At the r2SCAN+rVV10 level, the (10-12) surface of Ca5Sb3 (P63/mcm) shows a specific surface energy of 0.68 J m-2.
At the r²SCAN level, cubic Ta-Nb-W compound TaNb$_2$W (F$\bar{4}$3m, no. 216) shows a Nb–Nb nearest-neighbor distance of 2.82 Å, a nearest-neighbour bond length d(Ta–Nb) of 2.82 Å and a nearest-neighbour bond length d(Ta–W) of 2.82 Å.
At the r²SCAN level, orthorhombic tungsten manganese boride W$_3$MnB$_4$ (Pmm2, no. 25) shows a d ln M/d ln V of 1.82 and a bulk modulus of 317 GPa.
According to r²SCAN, Hf2Zn2C (R-3m) (remark: metallic, and in good metals electrons carry most of the heat) has a ratio of bulk modulus to shear modulus of 1.83, a longitudinal sound velocity of 4.30 km/s, a shear wave velocity of 2.42 km/s, an average sound speed v$_{avg}$ of 2.69 km/s, a Debye temperature of 318 K and a κ$_{ph}$,min of 0.80 W m-1 K-1.
According to GGA-PBEsol, FeCoIn (P3m1) has a DOS near E$_F$ (about ±0.2 eV) of 0.929 states/eV per atom, a spin polarization ratio near the Fermi energy of -47.34 % and a highest spin moment of any atom of 2.658 μB.
At the r²SCAN level, tetragonal yttrium cobalt antimonide YCo$_4$Sb$_2$ (P4$_2$/mnm, no. 136) shows an yttrium 4d density of states at the Fermi energy per eV per yttrium atom of 0.24, a cobalt 3d density of states at the Fermi energy per eV per cobalt atom of 0.63, an antimony 5s density of states at the Fermi energy per eV per antimony atom of 0.011 and an antimony 5p density of states at the Fermi energy per eV per antimony atom of 0.15.
According to r²SCAN, KAgCeF6 (P-3) has a m*$_{DOS}$ (electrons) of 27 m_e, an effective density of states at the conduction band edge at 300 K of 3.5e+21 per cm³, an energy separation between the two lowest conduction bands of 0.00 eV and a VB1–VB2 splitting of 0.00 eV.
According to PBEsol+SOC, MoIr3Co2 (P-6m2) has a total magnetic moment per atom of 0.61 μB/atom.
At the GGA-PBEsol level, the (11-20) surface of Th2N2Se (P-3m1) (6.0 Å film) shows a computed lowest direct band-gap energy E$_{dir}$ of 1.449 eV.
According to r2SCAN+rVV10, monoclinic potassium thallium silver bromide K$_3$Tl$_2$AgBr$_6$ (C2/m, no. 12) has a computed E$_g$ of 3.66 eV.
At the r²SCAN level, orthorhombic Sc-Hf-Ru compound ScHf$_3$Ru$_4$ (Pmmm, no. 47) shows a mean Bader basin volume V$_{Bader}$ of Sc of 9.9 Å^3, a mean Bader basin volume V$_{Bader}$ of Hf of 12.9 Å^3 and a mean Bader basin volume V$_{Bader}$ of Ru of 21.3 Å^3.
According to r2SCAN+rVV10, amorphous 95.3TiO$_2$–4.7Al$_2$O$_3$ (mol%) (remark: a learned potential made the glass) has a dielectric constant (electronic part) of 5.54 and a static relative permittivity of 30.6.
At the r2SCAN+rVV10 level, hexagonal WSe$_2$ (0001) on monoclinic AlWO$_4$ (20$\bar{1}$) shows a W$_{sep}$ of 0.34 J m-2, a shortest nearest-neighbour distance across the interface of 2.97 Å and an interface dipole (ID) of -0.50 eV.
At the r2SCAN and HSE06 level, trigonal BaGeIrO$_6$ (P312, no. 149) shows a centre of the most intense infrared absorption band of 496 cm-1, a maximum IR mode intensity of 3677 km/mol, a total intensity of the IR-active modes of 7363 km/mol and a highest polar longitudinal optical phonon frequency of 710 cm-1.
At the r²SCAN level, orthorhombic Mn-Ga-Al compound MnGaAl$_3$ (Imma, no. 74) shows a total magnetic moment per atom of 0.00 μB/atom.
According to r2SCAN0, Sr2CdBi2 (Cmc21) has a V/N of 35.4 A^3/atom.
At the r²SCAN level, KCaP3O9 (P-6c2) (remark: signs depend on the cell's orientation) shows a r$_{22}$^ion of -0.24 pm/V.
At the r2SCAN+rVV10 level, Cl4K2NaRb (Cmcm, orthorhombic) shows a principal component of the electric field gradient at the rubidium site of -1.84 ×10²¹ V/m², a (V$_{xx}$ − V$_{yy}$)/V$_{zz}$ at the Rb site of 0.24, an abs(C$_Q$) for Rb of 5.95 MHz, a highest nuclear quadrupole resonance frequency of rubidium of 3.00 MHz, a principal component of the electric field gradient at the potassium site of 0.89 ×10²¹ V/m² and a (V$_{xx}$ − V$_{yy}$)/V$_{zz}$ at the K site of 0.23.
At the r2SCAN+rVV10 level, RbNaBeI4 (P21/m) shows a mean Bader basin volume V$_{Bader}$ of Rb of 30.0 Å^3, a mean Bader basin volume V$_{Bader}$ of Na of 10.9 Å^3, a mean Bader basin volume V$_{Bader}$ of Be of 2.6 Å^3 and a mean Bader basin volume V$_{Bader}$ of I of 53.2 Å^3.
According to r2SCAN shifted to the HSE06 gap, rhombohedral thallium silver scandium fluoride TlAg$_2$ScF$_6$ (R$\bar{3}$, no. 148) has a direct absorption edge (α = 1 μm⁻¹) of 5.26 eV, a computed blueshift of the absorption onset from the bandgap of 0.08 eV, a direct absorption edge (α = 10 μm⁻¹) of 5.63 eV, a linear absorption coefficient (direct transitions, 589 nm) of 0.00 per μm and a photovoltaic efficiency limit of a 0.5 μm film from direct optical transitions of 0.0 %.
At the r²SCAN level, tetragonal Y-Mg compound Y$_5$Mg$_3$ (P4/mmm, no. 123) shows a V/N of 29.4 A^3/atom.
According to r²SCAN, orthorhombic B$_2$BaGa$_2$O$_7$ (Cmcm, no. 63) has a root-mean-square displacement of Ba along one axis at 298 K of 0.092 Å, a root-mean-square displacement of Ga along one axis at 298 K of 0.079 Å, a root-mean-square displacement of B along one axis at 298 K of 0.087 Å and a root-mean-square displacement of O along one axis at 298 K of 0.100 Å.
At the HSE06 level, Ge incorporated on the Si site (Ge$_{\mathrm{Si}}$) in a-Hf$_{18.18}$Si$_{18.18}$O$_{45.45}$N$_{18.18}$ (mean over sites) (remark: this method failed its lab check in oxides; a learned potential made the glass) shows an acceptor ionization energy (−1/0) of 3.77 eV, a (−1/0) CTL below the CBM of 0.62 eV, a (−2/−1) CTL above the VBM of 2.60 eV, a (−2/−1) CTL below the CBM of 1.79 eV, a (−2/0) CTL above the VBM of 3.18 eV and a (−2/0) CTL below the CBM of 1.20 eV.
At the r²SCAN level, tetragonal ordered Ba$_{0.2}$Sr$_{0.8}$Zn (P4/mmm, no. 123) shows an Im ε$_{inter}$ at ħω = 0.5 eV of 61, an Im ε$_{inter}$ at ħω = 0.75 eV of 43, an Im ε$_{inter}$ at ħω = 1 eV of 23, an Im ε$_{inter}$ at ħω = 1.25 eV of 12, an Im ε$_{inter}$ at ħω = 1.5 eV of 9.5 and an Im ε$_{inter}$ at ħω = 2 eV of 11.
According to r²SCAN, Ga4AlSb5 (I-4m2) has a lowest Γ-point phonon frequency excluding acoustic modes (imaginary reported as negative) of 47.28 cm-1, an average lattice thermal conductivity at 300 K of 31.21 W m-1 K-1, a 300 K lattice thermal conductivity (LTC) transverse to the c axis of 35.10 W m-1 K-1 and a κ$_l$,avg (300 K, no isotope scattering) of 31.84 W m-1 K-1.
At the r²SCAN level, tetragonal gold silicide Au$_4$Si (I$\bar{4}$2m, no. 121) shows a DOS at E$_F$ with SOC of 0.10 per eV per atom.
According to r2SCAN+rVV10, tetragonal calcium lanthanum tin nitride CaLa$_2$SnN (P4/mmm, no. 123) (remark: metallic, and in good metals electrons carry most of the heat) has a ratio of bulk modulus to shear modulus of 1.51, a longitudinal sound velocity of 4.82 km/s, a shear wave velocity of 2.86 km/s, an average sound speed v$_{avg}$ of 3.16 km/s, a Debye temperature of 321 K and a κ$_{ph}$,min of 0.68 W m-1 K-1.
At the r²SCAN level, BaF6Sn (Fm-3m, cubic) shows an elastic tensor component C$_{11}$ of 112 GPa, an elastic tensor component C$_{12}$ of 9.1 GPa and an elastic tensor component C$_{44}$ of 3.9 GPa.
At the r2SCAN+rVV10 with HSE06 band edges level, Fm-3m Cu(111) on Fm-3m PbS(100) (remark: this method failed a lab check: a barrier's change between two metals on one substrate) shows a Schottky barrier height for holes of 0.588 eV.
At the r²SCAN level, Cu2SF (R-3m) shows an Im ε$_{inter}$ at ħω = 3 eV of 2.2 and an Im ε$_{inter}$ at ħω = 5 eV of 3.2.
At the SevenNet-l3i5 (machine-learned potential) level, tetragonal Sc-Ti-Cr compound ScTi$_2$Cr$_3$ (P4/mmm, no. 123) (remark: not the ground state) shows a modulus of rigidity (Hill average) of 11.50 GPa, a VRH Young's modulus of 33.60 GPa, an elastic modulus C$_{11}$ of 203.7 GPa, an elastic modulus C$_{12}$ of 115.8 GPa, an elastic modulus C$_{13}$ of 116.6 GPa and an elastic modulus C$_{33}$ of 188.5 GPa.
According to PET-OMAD-S (machine-learned potential), tetragonal barium silver indium germanide Ba$_2$Ag$_4$InGe$_3$ (P$\bar{4}$m2, no. 115) (remark: without LO-TO splitting) has a highest phonon wavenumber at q = 0 (without LO–TO splitting) of 171 cm-1.